Computed values

Within r2SCAN+rVV10 with HSE06 band edges, Ag(110)/MgMoO$_4$(110) (remark: this method failed a lab check: a barrier's change between two metals on one substrate) is found to have an n-type barrier height of 0.635 eV and a p-type barrier height of 4.48 eV.
Within r2SCAN+rVV10 with HSE06 band edges, NbB(010)/SiGe(110) (remark: this method failed a lab check: a barrier's change between two metals on one substrate) is found to have an n-type barrier height of 0.99 eV and a p-type barrier height of 0.02 eV.
the interface between Ag(001) and CaSnO$_3$(001) was studied in r2SCAN+rVV10 with HSE06 band edges, where its n-type barrier height equals 1.00 eV.
Within r2SCAN with hybrid band edges, a Hf$_{0.9}$Zn$_{0.1}$O$_{1.63}$N$_{0.18}$ gate dielectric on GaN (remark: a learned potential made the glass; this method failed a lab check: barrier for electrons) is found to have a conduction band offset (CBO, Hf$_{0.9}$Zn$_{0.1}$O$_{1.63}$N$_{0.18}$ minus GaN) of 1.347 eV.
PtCoO$_2$(01$\bar{1}$2)/MgCl$_2$(0001) was studied in r2SCAN+rVV10 with HSE06 band edges (remark: this method failed a lab check: a barrier's change between two metals on one substrate), where its n-type barrier height equals 2.56 eV and its p-type barrier height equals 4.44 eV.
a W(111) contact to 1L WSe$_2$ was studied in r2SCAN+rVV10 with HSE06 band edges (remark: this method failed a lab check: a barrier's change between two contacts, against spectra), where its n-type barrier height equals 0.684 eV and its p-type barrier height equals 1.065 eV.
monolayer phosphorene on HfN(100) was studied in r2SCAN+rVV10 with HSE06 band edges (remark: this method failed a lab check: a barrier's change between two contacts, against spectra), where its n-type barrier height equals 0.15 eV and its p-type barrier height equals 1.368 eV.
Within r2SCAN+rVV10 with HSE06 band edges, P63/mmc ZrNi3(0001) on Fm-3m Mg2Sn(111) (remark: this method failed a lab check: a barrier's change between two metals on one substrate) is found to have an n-type barrier height of -0.12 eV and a p-type barrier height of 0.16 eV.
Within r2SCAN+rVV10 with HSE06 band edges, Na(100)/KPrTe$_2$(10$\bar{1}$4) (remark: this method failed a lab check: a barrier's change between two metals on one substrate; 4f levels left out) is found to have an n-type barrier height of 0.11 eV and a p-type barrier height of 1.49 eV.
Zr$_2$InN(0001)/ZnSe$_2$(110) was studied in r2SCAN+rVV10 with HSE06 band edges (remark: this method failed a lab check: a barrier's change between two metals on one substrate), where its n-type barrier height equals 0.60 eV and its p-type barrier height equals 1.05 eV.
TiAlN$_2$(001) [rock salt (100)]/InSb(100) was studied in r2SCAN+rVV10 with HSE06 band edges (remark: this method failed a lab check: a barrier's change between two metals on one substrate), where its n-type barrier height equals -0.15 eV and its p-type barrier height equals 0.24 eV.
In(101)/tetragonal PbTiO$_3$(100) was studied in r2SCAN+rVV10 with HSE06 band edges (remark: this method failed a lab check: a barrier's change between two metals on one substrate), where its n-type barrier height equals 0.413 eV and its p-type barrier height equals 2.44 eV.
Within r2SCAN+rVV10 with HSE06 band edges, LiTl(110)/rhombohedral GeTe(11$\bar{2}$0) (remark: this method failed a lab check: a barrier's change between two metals on one substrate) is found to have an n-type barrier height of 0.45 eV.
Au(111)/4H SiC(11$\bar{2}$0), lattice match 2 was studied in r2SCAN+rVV10 with HSE06 band edges (remark: this method failed a lab check: a barrier's change between two metals on one substrate), where its n-type barrier height equals 1.57 eV and its p-type barrier height equals 1.57 eV.
CoGe$_2$(110)/Li$_3$N(10$\bar{1}$0) was studied in r2SCAN+rVV10 with HSE06 band edges (remark: this method failed a lab check: a barrier's change between two metals on one substrate), where its n-type barrier height equals 0.735 eV and its p-type barrier height equals 1.27 eV.
HfB$_2$(11$\bar{2}$0)/ferroelectric orthorhombic HfO$_2$(100) was studied in r2SCAN+rVV10 with HSE06 band edges (remark: this method failed a lab check: a barrier's change between two metals on one substrate), where its n-type barrier height equals 2.15 eV and its p-type barrier height equals 3.89 eV.